* InRh2Gd (space group I4/mmm, tetragonal): PBEsol+DMFT largest lasting magnetic moment of any d shell in the paramagnetic regime 0.034 Bohr magnetons, highest instantaneous on-site magnetic moment of the d electrons 1.174 Bohr magnetons, quasiparticle mass enhancement factor m*/m_b 1.064
* MoAl2Sr3O9 (space group P-3m1, trigonal): r²SCAN valence-band separation E_v1 − E_v2 0.05 eV
* Li2CoC2O6 (space group P21/c, monoclinic): r2SCAN+U average cobalt spin moment with its induced spin polarisation included 3 Bohr magnetons
* GaPt2Mg4Si (space group P-6m2, hexagonal): r²SCAN Im ε_inter at ħω = 0.5 eV 5.8, Im ε_inter at ħω = 0.75 eV 24, Im ε_inter at ħω = 1 eV 15, Im ε_inter at ħω = 1.25 eV 13, Im ε_inter at ħω = 1.5 eV 12, Im ε_inter at ħω = 2 eV 18